Formula  Space group  Case  Functional  Remark  Result
ordered Hf0.5Zr0.5O2  Pc  La–Ta complex (LaZr–TaHf), an ordered alloy  PBE0  some electrons of La_Zr–Ta_Hf(-4) may be the host's own  transition level above valence band (-1/-4) 5.54 eV
ordered Mg0.5Cd0.5Te0.75Se0.25  C2  interstitial H (H_i)  HSE  -  transition level above valence band (+1/-1) 1.41 eV; transition level below conduction band (+1/-1) 0.92 eV
bixbyite La2O3  -  S atom occupying an O lattice site (SO)  HSE  further charges may be stable  transition level above valence band (+4/+2) 1.31 eV; transition level below conduction band (+4/+2) 3.64 eV; transition level above valence band (+2/0) 1.80 eV; transition level below conduction band (+2/0) 3.14 eV; transition level above valence band (0/-1) 4.56 eV; transition level below conduction band (0/-1) 0.39 eV
ordered Mg0.25Cd0.75Se  P-43m  Cd-on-Mg antisite defect (CdMg)  DD-RSH-CAM  -  transition level above valence band (+2/0) 0.01 eV; transition level below conduction band (+2/0) 2.62 eV
α-TiNBr  Pmmn  Br-on-N antisite defect (BrN)  HSE  further charges may be stable  transition level above valence band (+2/+1) 1.56 eV; transition level below conduction band (+2/+1) 0.04 eV; transition level above valence band (+1/0) 1.59 eV; transition level below conduction band (+1/0) 0.01 eV
B-Ta2O5  C2/c  Ti on Ta's site  HSE  -  transition level above valence band (-1/-2) 4.21 eV; transition level below conduction band (-1/-2) 0.49 eV
BaSr2O3  Immm  interstitial H (H_i)  r²SCAN with HSE06 band edges  -  transition level above valence band (+1/-1) 2.80 eV; transition level below conduction band (+1/-1) 1.13 eV
Li7NbO6  R3  vanadium atom occupying a Li lattice site, site 9b at 0.01 0.39 0.46  r²SCAN with HSE06 band edges  The perfect crystal gains by a distortion that a defect or a carrier set off in another calculation, so it is probably unstable at 0 K, and these numbers are for the undistorted form  transition level above valence band (+4/+3) 1.87 eV; transition level below conduction band (+4/+3) 3.49 eV; transition level above valence band (+3/+2) 2.44 eV; transition level below conduction band (+3/+2) 2.92 eV; transition level above valence band (+2/+1) 3.53 eV
ordered W0.5Mo0.5Se2  P-6m2  F atom occupying a Se lattice site (FSe), site 2i at 2/3 1/3 0.37  HSE  -  transition level above valence band (+1/0) 0.42 eV; transition level below conduction band (+1/0) 1.00 eV
wurtzite-stannite Cu2CdGeS4  -  N atom occupying a S lattice site (NS), site 2a at 0 0.7 0.35  DD-RSH-CAM  further charges may be stable  transition level above valence band (0/-1) 1.38 eV; transition level below conduction band (0/-1) 0.85 eV
α-SnO  P4/nmm  O vacancy (VO)  HSE  -  transition level above valence band (+2/0) 0.28 eV; transition level below conduction band (+2/0) 0.34 eV
hexagonal BN  -  C–vacancy complex (CB–VB)  r²SCAN  -  transition level above valence band (0/-1) 2.10 eV; transition level above valence band (-1/-2) 3.64 eV
6H-SiC  P6_3mc  C vacancy (VC), site 2b at 1/3 2/3 0.04  DD-RSH-CAM  further charges may be stable  transition level above valence band (+2/+1) 1.89 eV; transition level below conduction band (+2/+1) 1.25 eV; transition level above valence band (+1/0) 2.01 eV; transition level below conduction band (+1/0) 1.13 eV; transition level above valence band (0/-2) 3.02 eV; transition level below conduction band (0/-2) 0.12 eV
Ba2ZnN2  I4/mmm  La atom occupying a Ba lattice site (LaBa)  r²SCAN with HSE06 band edges  further charges may be stable  transition level above valence band (+1/0) 1.26 eV; transition level below conduction band (+1/0) 0.01 eV
Ag2BeGeS4  I-4  Ge-on-Be antisite defect (GeBe)  DD-RSH-CAM  further charges may be stable  transition level above valence band (+2/0) 1.72 eV; transition level below conduction band (+2/0) 1.42 eV; transition level above valence band (0/-2) 3.06 eV; transition level below conduction band (0/-2) 0.09 eV
AgBiP2S6  P-1  As on S's site, site 2i at 0.32 0.3 0.03  r²SCAN+rVV10 with HSE06 band edges  -  transition level above valence band (+1/-1) 0.72 eV; transition level below conduction band (+1/-1) 1.19 eV
beta-Ga2O3  C2/m  C on O's site, site 4i at 0.5 0 0.76  r²SCAN with HSE06 band edges  further charges may be stable  transition level above valence band (+1/0) 1.94 eV; transition level below conduction band (+1/0) 2.24 eV; transition level above valence band (0/-1) 3.43 eV; transition level below conduction band (0/-1) 0.75 eV
SrZnO2  Pnma  interstitial H (H_i)  HSE  -  transition level above valence band (+1/-1) 3.47 eV; transition level below conduction band (+1/-1) 0.38 eV
Ga2Si2O7  P21/c  V on Ga's site  r²SCAN with HSE06 band edges  -  transition level above valence band (+2/+1) 0.98 eV; transition level below conduction band (+2/+1) 4.85 eV; transition level above valence band (+1/0) 2.95 eV; transition level below conduction band (+1/0) 2.88 eV; transition level above valence band (0/-1) 5.17 eV
MgTe2O5  Pbcn  interstitial H (H_i)  HSE  -  transition level above valence band (+1/-1) 2.19 eV; transition level below conduction band (+1/-1) 1.18 eV
BaSb2F12  P-1  F vacancy (VF), site 2i at 0.46 0.78 0.09  r²SCAN+rVV10 with HSE06 band edges  further charges may be stable  transition level above valence band (+1/0) 4.91 eV; transition level below conduction band (+1/0) 2.48 eV; transition level above valence band (0/-1) 5.50 eV; transition level below conduction band (0/-1) 1.89 eV
Fr2ZrW3O12  C2  Zr vacancy (VZr)  HSE  -  transition level above valence band (+4/+3) 1.59 eV; transition level below conduction band (+4/+3) 2.80 eV; transition level above valence band (+3/+1) 1.96 eV; transition level below conduction band (+3/+1) 2.43 eV; transition level above valence band (+1/0) 1.98 eV; transition level below conduction band (+1/0) 2.40 eV
cubic Y2O3  -  As atom occupying an Y lattice site (AsY), site 8a at 0 0 0  DD-RSH-CAM  -  transition level above valence band (+2/0) 3.45 eV; transition level below conduction band (+2/0) 3.61 eV; transition level above valence band (0/-2) 5.56 eV; transition level below conduction band (0/-2) 1.49 eV
HgCd3S4  P-43m  In on Cd's site  r²SCAN+rVV10 with HSE06 band edges  -  transition level above valence band (+1/0) 1.65 eV; transition level below conduction band (+1/0) 0.01 eV
Sr3AlSb3  Cmce  interstitial Sr (Sr_i)  HSE  further charges may be stable  transition level above valence band (+2/+1) 0.92 eV; transition level below conduction band (+2/+1) 0.10 eV; transition level above valence band (+1/0) 1.00 eV; transition level below conduction band (+1/0) 0.03 eV
SrSi7N10  Pc  Sr vacancy (VSr)  HSE  -  transition level above valence band (-1/-2) 1.30 eV; transition level below conduction band (-1/-2) 4.02 eV
diamond cubic Si  Fd-3m  Se on Si's site next to interstitial Ni  HSE  -  transition level above valence band (+2/+1) 0.48 eV; transition level below conduction band (+2/+1) 0.67 eV; transition level above valence band (+1/0) 0.78 eV; transition level below conduction band (+1/0) 0.36 eV
AgZnAsO4  I-4  Ag-on-Zn antisite defect (AgZn)  DD-RSH-CAM  -  transition level above valence band (0/-1) 1.83 eV; transition level below conduction band (0/-1) 3.02 eV
tetradymite-type Bi2Te2Se  -  F atom occupying a Se lattice site (FSe)  r²SCAN+rVV10 with HSE06 band edges  further charges may be stable  transition level above valence band (+1/0) 0.70 eV; transition level below conduction band (+1/0) 0.00 eV
chalcopyrite LiAlTe2  -  Mg atom occupying a Li lattice site (MgLi)  r²SCAN+rVV10 with HSE06 band edges  -  transition level above valence band (+1/-1) 2.67 eV; transition level below conduction band (+1/-1) 0.42 eV
Ba3Ir(CN)3  P63/m  O on N's site  r²SCAN with HSE06 band edges  further charges may be stable  transition level above valence band (+1/-1) 0.86 eV
GaAlO3  R32  interstitial Al (Al_i)  DD-RSH-CAM  further charges may be stable  transition level above valence band (+1/0) 7.65 eV; transition level below conduction band (+1/0) 0.03 eV